{"compound": "Dy11O24Y5", "space_group": "P1, #1", "method": "r2SCAN", "unit cell volume (40 atoms) [Å³]": 596.0, "volume per atom [Å³]": 14.90}
{"compound": "MoSeTe", "space_group": "C2/m, #12", "method": "PET-MAD-S 1.6+D3(BJ) (machine-learned potential)", "unit cell volume (24 atoms) [Å³]": 555.5}
{"compound": "HgPbS4Zn2", "space_group": "R3m, #160", "method": "PBEsol", "unit cell volume (hexagonal axes, Z = 3) [Å³]": 570.9, "volume per atom [Å³]": 23.79}
{"compound": "BaGeS2O8", "space_group": "R-3m", "method": "r2SCAN", "unit cell volume (hexagonal axes, 36 atoms) [Å³]": 463.9, "volume per atom [Å³]": 12.89}
{"compound": "SiSn3Ti5", "space_group": "P63/mcm, #193", "method": "r2SCAN", "unit cell volume [Å³]": 321.3, "number of atoms in the cell": 18}
{"compound": "Pd5Ni2Si2Ge2", "space_group": "P3m1", "method": "r2SCAN", "unit cell volume (Z = 1) [Å³]": 163.3}
{"compound": "Sn2Ge3C3", "space_group": "P3m1", "method": "r2SCAN", "unit cell volume (Z = 1) [Å³]": 135.5}
{"compound": "AlGa2P3", "space_group": "I-4m2, #119", "method": "GFN1-xTB (tight binding)", "unit cell volume [Å³]": 265.3, "number of atoms in the cell": 12, "volume per atom [Å³]": 22.10}
{"compound": "Au3InSb", "space_group": "P2/m, #10", "method": "PBEsol", "unit cell volume (Z = 2) [Å³]": 215.7}
{"compound": "double perovskite AgBr6Cs2Tl", "method": "PBEsol", "unit cell volume (40 atoms) [Å³]": 1334}
{"compound": "beta-tridymite silicon dioxide", "space_group": "P63/mmc, #194", "method": "PBE", "unit cell volume (12 atoms) [Å³]": 211.1, "volume per atom [Å³]": 17.59}
{"compound": "CdMg3O4", "space_group": "P4/mmm, #123", "method": "rMS-RPBEl", "unit cell volume (8 atoms) [Å³]": 87.43}
{"compound": "CsLaTe3Zn", "space_group": "Cmcm, #63", "method": "r2SCAN", "unit cell volume (Z = 4) [Å³]": 954.0, "volume per atom [Å³]": 39.75}
{"compound": "Cs2F2Fe2O3", "space_group": "R32, #155", "method": "r2SCAN", "unit cell volume (hexagonal axes, Z = 3) [Å³]": 629.9, "volume per atom [Å³]": 23.33}
{"compound": "SiSn", "space_group": "P3m1", "method": "PBEsol", "unit cell volume [Å³]": 213.7, "number of formula units Z": 4, "volume per atom [Å³]": 26.72}
{"compound": "K2ReH9", "space_group": "P-62m", "method": "PBE", "unit cell volume [Å³]": 449.3, "number of formula units Z": 3, "volume per atom [Å³]": 12.48}
{"compound": "As6Mg4TaV", "space_group": "Cm, #8", "method": "PBEsol", "unit cell volume (24 atoms) [Å³]": 608.9}
{"compound": "MgO2Zn", "space_group": "P4/mmm, #123", "method": "PBE", "unit cell volume [Å³]": 39.61, "number of formula units Z": 1}
{"compound": "LiYCu2P2", "space_group": "P-3m1", "method": "r2SCAN", "unit cell volume [Å³]": 89.80, "number of formula units Z": 1}
{"compound": "La6ZrO12", "space_group": "R-3", "method": "r2SCAN", "unit cell volume (hexagonal axes, 57 atoms) [Å³]": 932.5, "volume per atom [Å³]": 16.36}
{"compound": "GaNaSn", "space_group": "P-6m2, #187", "method": "r2SCAN", "unit cell volume (Z = 2) [Å³]": 139.3}
{"compound": "Ag6GaMg5", "space_group": "Immm, #71", "method": "HSE06", "unit cell volume [Å³]": 433.4, "number of atoms in the cell": 24}
{"compound": "GaMn3Ti2", "space_group": "P63/mmc, #194", "method": "r2SCAN", "unit cell volume [Å³]": 175.2, "number of atoms in the cell": 12}
{"compound": "AlCrO3", "space_group": "R-3, #148", "method": "r2SCAN+U", "unit cell volume (hexagonal axes, Z = 6) [Å³]": 273.3}
{"compound": "Rb2ZnSnTe4", "space_group": "I-42m", "method": "PBEsol", "unit cell volume (16 atoms) [Å³]": 543.1, "volume per atom [Å³]": 33.94}
{"compound": "Ir2RhVY2", "space_group": "C2/m, #12", "method": "r2SCAN", "unit cell volume (12 atoms) [Å³]": 212.8}
{"compound": "L10 PtV", "method": "HSE12s", "unit cell volume [Å³]": 27.53, "number of formula units Z": 1}
{"compound": "CoHfRhSc", "space_group": "F-43m, #216", "method": "r2SCAN", "unit cell volume [Å³]": 263.1, "number of formula units Z": 4, "volume per atom [Å³]": 16.45}
{"compound": "W", "space_group": "Pm-3n", "method": "HSEsol+SOC", "unit cell volume (8 atoms) [Å³]": 126.7}
{"compound": "wurtzite GeSi", "method": "GFN1-xTB (tight binding)", "unit cell volume [Å³]": 92.62, "number of formula units Z": 2, "volume per atom [Å³]": 23.15}
{"compound": "AsIn4P3", "space_group": "P3m1, #156", "method": "GFN1-xTB (tight binding)", "unit cell volume [Å³]": 215.7, "number of atoms in the cell": 8}
{"compound": "B2Fe6Ga", "space_group": "Immm, #71", "method": "r2SCAN", "unit cell volume (Z = 4) [Å³]": 373.7}